Calculated properties

Formula	Space group	Functional	Remark	Largest atomic moment [μB]	Magnetisation [T]	Lead of parallel spins over the best other order [meV per magnetic atom]
PdSc₈In₇F₄₈	P1̄	r²SCAN	the magnetic order is undecided	0.64	0.01	0.0